| crystal | symmetry | system | observed | method | energy of formation [eV per atom] |
|---|---|---|---|---|---|
| NiAs-type chromous sulfide | - | - | CrS (monoclinic, C2/c): formation enthalpy -155.6 kJ/mol (298 K) | r2SCAN+rVV10 | -0.88 |
| LaNiP | P63/mmc | - | - | r2SCAN meta-GGA | -1.28 |
| CsAlTiO4 | R-3m | - | - | r2SCAN meta-GGA | -3.02 |
| H1 Nb1 S2 | P6_3/mmc | - | - | r2SCAN meta-GGA | -0.98 |
| Mn2 P1 Si1 Sr1 | P4/mmm | - | - | r2SCAN meta-GGA | -0.70 |
| MnCoNiAl | F-43m | - | - | HSE06 hybrid DFT | -0.49 |
| As1 N1 O7 Te1 | P3 | - | - | r2SCAN+D4 | -0.79 |
| Be1 Cs2 Sn1 | Cmcm | no spin | - | r2SCAN meta-GGA | -0.04 |
| Rh1 Sm1 Te1 | F-43m | - | - | DFT (PBE) | -1.09 |
| Al1 C1 N1 Si1 | P3m1 | - | - | r2SCAN meta-GGA | -0.93 |
| wurtzite cadmium(II) selenide | - | - | formation enthalpy -136 kJ/mol, or -0.7048 eV/atom | SCAN | -0.69 |
| ordered Mg2Sn0.25Si0.75 | Pm-3m | - | - | DFT (PBE) | -0.15 |
| Li4 Pb1 Tl3 | Im-3m | - | - | r2SCAN meta-GGA | -0.27 |
| Au1 Cu1 H2 S2 | Cmme | - | - | r2SCAN+D4 | -0.12 |
| CsCl-type YbAg | - | - | - | r2SCAN meta-GGA | -0.34 |
| K2 Mn1 Mo2 O8 | P1 | - | - | r2SCAN+U | -2.10 |
| Sb1 Se2 Tl1 | P-1 | - | - | r2SCAN+rVV10 | -0.38 |
| Ir2 Si1 | I4/mmm | - | - | r2SCAN meta-GGA | -0.38 |
| Al2 Br5 Ga1 Te1 | Pm | - | - | HSEsol | -0.96 |
| Ga8 O11 | P2_1/m | - | - | r2SCAN meta-GGA | -1.99 |
| defect chalcopyrite cadmium gallium sulfide | I-4 | - | - | r2SCAN+rVV10 | -0.84 |
| ordered Mg0.375Hg0.125Zn0.5S | R3m | - | - | PET-OMAD-S (machine-learned potential) | -0.95 |
| Ag1 Cs1 Li2 Po2 | C2/m | - | - | r2SCAN+rVV10 | -0.80 |
| vanadium antimonate (VSbO4) | I4_1/amd | - | - | r2SCAN+rVV10 | -2.02 |
| defect chalcopyrite zinc indium telluride | - | - | - | r2SCAN meta-GGA | -0.51 |
| Ge1 Li1 Zr1 | P4/nmm | - | - | r2SCAN meta-GGA | -0.67 |
| KPdAlBr6 | P21/m | - | - | r2SCAN+rVV10 | -1.12 |
| LiB2F7 | C2/m | - | - | r2SCAN meta-GGA | -3.10 |
| C1 Mo1 Zr2 | P6_3/mmc | - | - | PET-OMat-S (machine-learned potential) | -0.23 |
| Cs1 H1 Nb2 O5 | Pna2_1 | - | - | r2SCAN meta-GGA | -2.44 |
| Nb2W | Cmme | - | - | r2SCAN meta-GGA | -0.02 |
| Sr3Sn4S7 | Cm | - | - | r2SCAN+rVV10 | -1.32 |